Calculations on CaNbVIr2 (space group I-4m2) with r2SCAN yield an imaginary dielectric function ε_2 (interband only) at 0.5 eV of 47, an imaginary dielectric function ε_2 (interband only) at 0.75 eV of 50, an imaginary dielectric function ε_2 (interband only) at 1 eV of 30, an imaginary dielectric function ε_2 (interband only) at 1.25 eV of 19, an imaginary dielectric function ε_2 (interband only) at 1.5 eV of 18 and an imaginary dielectric function ε_2 (interband only) at 2 eV of 17.
With r2SCAN, we obtain for GaZnCu2S4 (space group I-42m, tetragonal) an imaginary dielectric function ε_2 (interband only) at 0.5 eV of 14, an imaginary dielectric function ε_2 (interband only) at 0.75 eV of 4.5, an imaginary dielectric function ε_2 (interband only) at 1 eV of 2.1, an imaginary dielectric function ε_2 (interband only) at 1.25 eV of 0.53, an imaginary dielectric function ε_2 (interband only) at 1.5 eV of 0.29 and an imaginary dielectric function ε_2 (interband only) at 2 eV of 1.1.
With r2SCAN, we obtain for Ba2Pd6AuP (space group C2/m) an imaginary dielectric function ε_2 (interband only) at 0.5 eV of 28, an imaginary dielectric function ε_2 (interband only) at 0.75 eV of 17, an imaginary dielectric function ε_2 (interband only) at 1 eV of 22, an imaginary dielectric function ε_2 (interband only) at 1.25 eV of 22, an imaginary dielectric function ε_2 (interband only) at 1.5 eV of 22 and an imaginary dielectric function ε_2 (interband only) at 2 eV of 18.
Calculations on Y3In2Al2 (space group C2/m) with r2SCAN yield an imaginary dielectric function ε_2 (interband only) at 3 eV of 12 and an imaginary dielectric function ε_2 (interband only) at 5 eV of 7.9.
With r2SCAN, we obtain for ZrHfB3 (space group Cmcm, orthorhombic) an imaginary dielectric function ε_2 (interband only) at 3 eV of 14 and an imaginary dielectric function ε_2 (interband only) at 5 eV of 9.2.
Calculations on Sn4Pd3La2Ge (space group P-4m2, tetragonal) with r2SCAN yield an imaginary dielectric function ε_2 (interband only) at 0.5 eV of 81, an imaginary dielectric function ε_2 (interband only) at 0.75 eV of 37, an imaginary dielectric function ε_2 (interband only) at 1 eV of 32, an imaginary dielectric function ε_2 (interband only) at 1.25 eV of 24, an imaginary dielectric function ε_2 (interband only) at 1.5 eV of 23 and an imaginary dielectric function ε_2 (interband only) at 2 eV of 17.
With r2SCAN, we obtain for TaCuAu4 (space group P4/mmm) an imaginary dielectric function ε_2 (interband only) at 3 eV of 11 and an imaginary dielectric function ε_2 (interband only) at 5 eV of 6.2.
With r2SCAN, we obtain for Sr2Y2Si2O (space group I4/mmm) an imaginary dielectric function ε_2 (interband only) at 3 eV of 7.7 and an imaginary dielectric function ε_2 (interband only) at 5 eV of 5.0.
With r2SCAN, we obtain for ScPd3O6 (space group Cmmm, orthorhombic) an imaginary dielectric function ε_2 (interband only) at 0.5 eV of 13, an imaginary dielectric function ε_2 (interband only) at 0.75 eV of 3.2, an imaginary dielectric function ε_2 (interband only) at 1 eV of 3.8, an imaginary dielectric function ε_2 (interband only) at 1.25 eV of 2.2, an imaginary dielectric function ε_2 (interband only) at 1.5 eV of 4.0 and an imaginary dielectric function ε_2 (interband only) at 2 eV of 11.
Calculations on Au5Pd2Ca (space group Pbam, orthorhombic) with r2SCAN yield an imaginary dielectric function ε_2 (interband only) at 3 eV of 10 and an imaginary dielectric function ε_2 (interband only) at 5 eV of 5.2.
Calculations on Y5In2Si2 (space group Cmce) with r2SCAN yield an imaginary dielectric function ε_2 (interband only) at 3 eV of 11 and an imaginary dielectric function ε_2 (interband only) at 5 eV of 7.5.
With r2SCAN, we obtain for Zn3Tm (space group Pnma, orthorhombic) an imaginary dielectric function ε_2 (interband only) at 0.5 eV of 66, an imaginary dielectric function ε_2 (interband only) at 0.75 eV of 40, an imaginary dielectric function ε_2 (interband only) at 1 eV of 40, an imaginary dielectric function ε_2 (interband only) at 1.25 eV of 32, an imaginary dielectric function ε_2 (interband only) at 1.5 eV of 31 and an imaginary dielectric function ε_2 (interband only) at 2 eV of 20.
Calculations on Rh2Sc3Y (space group Pmc2_1, orthorhombic) with r2SCAN yield an imaginary dielectric function ε_2 (interband only) at 0.5 eV of 60, an imaginary dielectric function ε_2 (interband only) at 0.75 eV of 39, an imaginary dielectric function ε_2 (interband only) at 1 eV of 26, an imaginary dielectric function ε_2 (interband only) at 1.25 eV of 26, an imaginary dielectric function ε_2 (interband only) at 1.5 eV of 24 and an imaginary dielectric function ε_2 (interband only) at 2 eV of 16.
Calculations on Mg7Zn (space group I4/mmm) with r2SCAN yield an imaginary dielectric function ε_2 (interband only) at 3 eV of 2.4 and an imaginary dielectric function ε_2 (interband only) at 5 eV of 0.51.
With r2SCAN, we obtain for BaSr3Pd8 (space group R3m) an imaginary dielectric function ε_2 (interband only) at 3 eV of 10 and an imaginary dielectric function ε_2 (interband only) at 5 eV of 6.1.
With r2SCAN+rVV10, we obtain for Bi3La (space group Cmcm, orthorhombic) an imaginary dielectric function ε_2 (interband only) at 3 eV of 12 and an imaginary dielectric function ε_2 (interband only) at 5 eV of 6.1.
With r2SCAN, we obtain for Rh2YLa2 (space group P4/mbm, tetragonal) an imaginary dielectric function ε_2 (interband only) at 3 eV of 19 and an imaginary dielectric function ε_2 (interband only) at 5 eV of 5.5.
Calculations on InPt2S3 (space group P-3m1, trigonal) with r2SCAN yield an imaginary dielectric function ε_2 (interband only) at 0.5 eV of 46, an imaginary dielectric function ε_2 (interband only) at 0.75 eV of 44, an imaginary dielectric function ε_2 (interband only) at 1 eV of 29, an imaginary dielectric function ε_2 (interband only) at 1.25 eV of 17, an imaginary dielectric function ε_2 (interband only) at 1.5 eV of 12 and an imaginary dielectric function ε_2 (interband only) at 2 eV of 8.1.
Calculations on PtMg4 (space group Pbam, orthorhombic) with r2SCAN yield an imaginary dielectric function ε_2 (interband only) at 3 eV of 5.1 and an imaginary dielectric function ε_2 (interband only) at 5 eV of 3.0.
With r2SCAN+rVV10, we obtain for Bi2SnGa2 (space group I4/mmm, tetragonal) an imaginary dielectric function ε_2 (interband only) at 0.5 eV of 105, an imaginary dielectric function ε_2 (interband only) at 0.75 eV of 89, an imaginary dielectric function ε_2 (interband only) at 1 eV of 65, an imaginary dielectric function ε_2 (interband only) at 1.25 eV of 62, an imaginary dielectric function ε_2 (interband only) at 1.5 eV of 67 and an imaginary dielectric function ε_2 (interband only) at 2 eV of 27.
With r2SCAN, we obtain for Ga4Ca3Ge4 (space group C2/m, monoclinic) an imaginary dielectric function ε_2 (interband only) at 3 eV of 22 and an imaginary dielectric function ε_2 (interband only) at 5 eV of 7.8.
Calculations on CuRh2La2Ge3 (space group Amm2, orthorhombic) with r2SCAN yield an imaginary dielectric function ε_2 (interband only) at 0.5 eV of 37, an imaginary dielectric function ε_2 (interband only) at 0.75 eV of 25, an imaginary dielectric function ε_2 (interband only) at 1 eV of 23, an imaginary dielectric function ε_2 (interband only) at 1.25 eV of 22, an imaginary dielectric function ε_2 (interband only) at 1.5 eV of 17 and an imaginary dielectric function ε_2 (interband only) at 2 eV of 15.
Calculations on RhTl3O3 (space group P2_1/m, monoclinic) with r2SCAN+rVV10 yield an imaginary dielectric function ε_2 (interband only) at 3 eV of 7.6 and an imaginary dielectric function ε_2 (interband only) at 5 eV of 8.8.
Calculations on Ga6Y (space group P4/nbm, tetragonal) with r2SCAN yield an imaginary dielectric function ε_2 (interband only) at 3 eV of 29 and an imaginary dielectric function ε_2 (interband only) at 5 eV of 6.2.